HSE06 predicts that Li2VO2 in No. 164 has a cell volume of 43.30 Å³ and a number of atoms in the cell of 5. r²SCAN+U predicts that CuCo7As16O48 in No. 12 has a unit-cell volume of 1430 Å³ and a number of formula units Z of 2. SevenNet-l3i5 (machine-learned potential) predicts that La7GaO12 in P1 has a cell volume of 327.8 Å³, a number of formula units Z of 1 and a volume per atom of 16.39 Å³. HISS predicts that WPt3 in R-3m has a cell volume V (hexagonal axes) of 180.9 Å³ and a number of atoms in the cell of 12. PBEsol predicts that Cs4In4As3P in No. 1 has a unit cell volume of 407.2 Å³, a number of formula units Z of 1 and a volume per atom of 33.93 Å³. PET-OMat-S (machine-learned potential) predicts that TiTa3Nb2Ge3 in No. 146 has a unit cell volume (hexagonal axes, Z = 3) of 492.9 Å³. r2SCAN predicts that Li3Mg2TaO6 in Fddd has a unit cell volume (96 atoms) of 888.0 Å³. LDA predicts that CuSbS3 in No. 12 has a unit cell volume of 415.9 Å³ and a number of atoms in the cell of 20. r2SCAN gives LiBiTi2O6 in No. 1 a conventional cell volume (20 atoms) of 254.4 Å³. r2SCAN gives Zr3Cd2 in No. 139 a volume of the unit cell (Z = 2) of 220.2 Å³. PBEsol predicts that ZnCdTe2 in No. 160 has a volume of the conventional unit cell (hexagonal axes) of 372.9 Å³ and a number of formula units Z of 3. r2SCAN gives chalcopyrite copper iron sulfide a unit cell volume (Z = 4) of 287.5 Å³. r2SCAN gives NaLaSnO4 in No. 129 a conventional cell volume of 203.9 Å³, a number of atoms in the cell of 14 and a volume per atom of 14.56 Å³. r2SCAN predicts that Li4CaSb2 in No. 194 has a conventional cell volume (Z = 2) of 309.0 Å³ and a volume per atom of 22.07 Å³. r2SCAN gives Ba2Ir3O10 in C2/m a unit cell volume (60 atoms) of 781.8 Å³. r2SCAN gives La2Ru2Al in No. 15 a volume of the unit cell of 445.2 Å³, a number of formula units Z of 4 and a volume per atom of 22.26 Å³. r²SCAN+U gives CdFeF6 in No. 2 a cell volume V of 107.8 Å³ and a number of formula units Z of 1. PBEsol gives aluminum niobate in No. 115 a volume of the conventional unit cell of 58.51 Å³ and a number of atoms in the cell of 6. PBEsol gives scandium tantalate in No. 15 a cell volume V of 260.7 Å³, a number of atoms in the cell of 24 and a volume per atom of 10.86 Å³. LDA gives rock-salt lithium chloride a unit-cell volume of 122.3 Å³, a number of atoms in the cell of 8 and a volume per atom of 15.29 Å³. r²SCAN+rVV10 predicts that Ge4F4IBr3 in Cm has a unit cell volume (24 atoms) of 544.4 Å³. HSE06 predicts that TaNb3Au2 in No. 74 has a volume of the conventional unit cell (24 atoms) of 423.4 Å³. r2SCAN gives Sc2TiIr3 in P4/mmm a volume of the conventional unit cell of 96.54 Å³, a number of formula units Z of 1 and a volume per atom of 16.09 Å³. r2SCAN predicts that BaAu2Ga2 in Pnma has a unit cell volume (Z = 4) of 460.8 Å³.